Calculations on the 99Ru Mössbauer spectrum of C12H11Cl3N3Ru (P-1) with r2SCAN+rVV10 yield a δ(Ru) relative to metallic Ru of -0.40 mm/s, a signed quadrupole coupling constant (QCC) of Ru of -1.87 mm/s, a Ru-site Vzz of -24.2 ×10²¹ V/m² and an EFG asymmetry (Ru) of 0.32.

Calculations on the Mössbauer signal from 99Ru nuclei in ThRu3C (Pm-3m) with r²SCAN yield a δ(Ru) relative to metallic Ru of -0.37 mm/s, a signed quadrupole coupling constant (QCC) of Ru of -0.24 mm/s, a Ru-site Vzz of -3.15 ×10²¹ V/m² and an EFG asymmetry (Ru) of 0.00.

With r²SCAN, we obtain for the Mössbauer signal from 99Ru nuclei in RaFeRuO6 (P312) a δ(Ru) relative to metallic Ru of 0.11 mm/s, a signed quadrupole coupling constant (QCC) of Ru of 0.29 mm/s, a Ru-site Vzz of 3.75 ×10²¹ V/m² and an EFG asymmetry (Ru) of 0.00.

Calculations on the Mössbauer signal from 99Ru nuclei in Ru2PdPt9 (P4/mmm) with r²SCAN yield a δ(Ru) relative to metallic Ru of -0.41 mm/s, a signed quadrupole coupling constant (QCC) of Ru of -0.17 mm/s, a Ru-site Vzz of -2.20 ×10²¹ V/m² and an EFG asymmetry (Ru) of 0.09.

With r²SCAN, we obtain for the Mössbauer signal from 99Ru nuclei in BaAgRu2O8 (C2/m) a δ(Ru) relative to metallic Ru of 0.52 mm/s, a signed quadrupole coupling constant (QCC) of Ru of 0.11 mm/s, a Ru-site Vzz of 1.45 ×10²¹ V/m² and an EFG asymmetry (Ru) of 0.98.